Q: What does HSE06 give for CsBiSe$_{2}$ in R-3m?
A: The computed least direct gap is 2.07 eV.

Q: What does r2SCAN+U fit to orders, Monte Carlo give for Cd$_{2}$Mn$_{3}$O$_{8}$ in C2/m?
A: The Curie temperature by the fit to orders is 47 K.

Q: What does r²SCAN give for sodium stannate in C2/c?
A: The energy of formation is -1.93 eV/atom.
In the lab, Na2SnO3 (phase not stated) shows a formation enthalpy of -276 kcal/mol, or -1.99 eV/atom (298 K).

Q: What does PBE give for a Se dopant on a Te site ($\mathrm{Se_{Te}}$) in ordered Mg$_{0.5}$Cd$_{0.5}$Te in P-4m2 (sublattice concentration 1/16)?
A: The lattice constant a is 4.627 Å, the lattice constant c is 6.509 Å, the mean distance from the doped site to its 4 nearest neighbours is 2.678 Å and the change in volume per atom is -1.373 %.